## Sn3GeO8 (space group Immm)
r2SCAN results
volume of the unit cell: 274.1 Å³
number of atoms in the cell: 24

## Ba3PaTa5O18 (space group P321)
r2SCAN results
volume of the conventional unit cell: 436.3 Å³
number of atoms in the cell: 27

## Ba<sub>3</sub>SrCo<sub>2</sub>O<sub>6</sub> (space group Cc)
PBE+U results
cell volume (48 atoms): 825.1 Å³
volume per atom: 17.19 Å³

## Si6As8Se3 (space group P31m)
r²SCAN+D4 results
conventional cell volume: 1237 Å³
number of atoms in the cell: 51
volume per atom: 24.25 Å³

## CsNbWO<sub>6</sub> (space group Ima2)
r2SCAN results
cell volume V (36 atoms): 565.6 Å³

## In<sub>2</sub>NI (space group P-6m2)
r²SCAN+rVV10 results
volume of the conventional unit cell: 223.8 Å³
number of formula units Z: 2

## Ti<sub>2</sub>Ni<sub>3</sub>Cu<sub>3</sub> (space group R32)
MACE-MPA-0 (machine-learned potential) results
unit cell volume (hexagonal axes, 24 atoms): 302.7 Å³
volume per atom: 12.61 Å³

## Y<sub>6</sub>Fe<sub>9</sub>Co<sub>4</sub>Sb (space group I4/mcm)
r2SCAN results
conventional cell volume: 1443 Å³
number of atoms in the cell: 80
volume per atom: 18.04 Å³

## Pt<sub>2</sub>GeSi<sub>2</sub> (space group I4/mmm)
MACE-MPA-0 (machine-learned potential) results
remark: doubtful: it relaxed to a cell whose proportions differ from the given one's by over 8%
unit cell volume: 167.5 Å³
number of atoms in the cell: 10

## BiSbTe<sub>3</sub> (space group Pmn2<sub>1</sub>)
r²SCAN+D4 results
cell volume V (20 atoms): 698.1 Å³

## SrSnO<sub>3</sub> (space group R-3)
r²SCAN+rVV10 results
cell volume (hexagonal axes): 437.1 Å³
number of formula units Z: 6
volume per atom: 14.57 Å³

## CeRuSiH (space group P4/nmm)
r2SCAN results
volume of the unit cell (Z = 2): 129.6 Å³